DFT results

With r²SCAN, we obtain for CaYAg2Ga4 (space group Amm2) an energy above hull of 48 meV/atom, a cohesive energy of 3.38 eV/atom, a states at Fermi level of 0.27 per eV per atom, an unenhanced Sommerfeld coefficient of 5.12 mJ/(mol K²) and a density of 6.61 g/cm³. Calculations on CoAuAgIn$_{2}$ (space group P3m1, #156) with PBEsol+DMFT yield an electronic heat capacity coefficient γ of 20.660 mJ/(mol K²). With r²SCAN, we obtain for EuGe2-type BaSi$_{2}$ (at 0.5 GPa) a lowest optical phonon at the zone centre (negative if imaginary) of 140.7 cm⁻¹, a mean linear thermal expansion coefficient at 300 K of 9.972 10⁻⁶/K, a thermal expansion coefficient across the c axis at 300 K of 9.541 10⁻⁶/K, a thermal expansion coefficient along the c axis at 300 K of 10.83 10⁻⁶/K, a mean Grüneisen parameter at 300 K of 1.125 and a heat capacity at constant pressure at 300 K of 69.36 J/(mol K). In experiments on BaSi2 (Pnma) at ambient pressure, the linear thermal expansion coefficient is 8.2 10⁻⁶/K (293 to 923 K). Calculations on BaPt$_{2}$SnBi (space group P2$_{1}$/m, #11) with r2SCAN+rVV10 yield an energy above hull of 11 meV/atom, a cohesive energy of 4.88 eV/atom, a states at Fermi level of 0.45 per eV per atom, an unenhanced Sommerfeld coefficient of 5.25 mJ/(mol K²), a density of 11.41 g/cm³ and a formation energy with spin-orbit coupling of -0.726 eV/atom.